Calculations on hexagonal ZrSeTe in P6₃mc with optB88-vdW yield a conventional cell volume of 175.0 Å³ and a number of atoms in the cell of 6. With DFT (PBEsol), we obtain for orthorhombic Ni₆SnGeSe₈ in Imm2 a conventional cell volume of 636.4 Å³ and a number of atoms in the cell of 32. With DFT (PBEsol), we obtain for hcp Fe in P63/mmc a conventional cell volume (2 atoms) of 19.60 Å³. With DFT (r2SCAN), we obtain for trigonal ScMg₂Au₃ in P3̄m1 a conventional cell volume (Z = 2) of 217.6 Å³. Calculations on rhombohedral PtGaO₂ in R3̄m with r2SCAN+rVV10 yield a conventional cell volume (hexagonal axes, Z = 3) of 133.1 Å³. Calculations on Ni2HgSi in P4/mmm with PET-OMat-S (machine-learned potential) yield a conventional cell volume (4 atoms) of 53.97 Å³ and a volume per atom of 13.49 Å³. Calculations on rhombohedral MnSc₇Br₁₂ in R3̄ with r2SCAN+rVV10 yield a conventional cell volume (hexagonal axes, Z = 3) of 1572 Å³. With rMS-RPBEl, we obtain for tetragonal Zr₂CoZn in P4/mmm (remark: not the ground state; doubtful) a conventional cell volume of 68.68 Å³ and a number of formula units Z of 1. With DFT-LDA, we obtain for monoclinic zirconia a conventional cell volume of 136.7 Å³ and a number of atoms in the cell of 12. Calculations on tetragonal TiVNi₄Zn₂Sb₄ in P4̄2m with DFT (r2SCAN) yield a conventional cell volume (Z = 1) of 204.5 Å³. Calculations on hexagonal ScNb₃O₆ in P6₃22 with DFT (r2SCAN) yield a conventional cell volume of 237.6 Å³ and a number of formula units Z of 2. With MACE-MPA-0+D3(BJ) (machine-learned potential), we obtain for orthorhombic Sc₄InN₅ in Immm a conventional cell volume of 228.7 Å³ and a number of formula units Z of 2. Calculations on trigonal TaReS₃Se in P3m1 with rVV10 yield a conventional cell volume (6 atoms) of 119.9 Å³ and a volume per atom of 19.98 Å³. With DFT (PBEsol), we obtain for orthorhombic NbVNi₄ in Pmmn a conventional cell volume of 141.7 Å³ and a number of atoms in the cell of 12. Calculations on cubic VOsSb in F4̄3m with AM05 yield a conventional cell volume of 216.9 Å³ and a number of formula units Z of 4. Calculations on B2NP in Pmn21 with PET-OMat-S (machine-learned potential) yield a conventional cell volume of 69.29 Å³ and a number of formula units Z of 2.